Q: What does r2SCAN give for hexagonal La3CdAlS7 (No. 173)?
A: The Miller δ is 0.005 pm/V.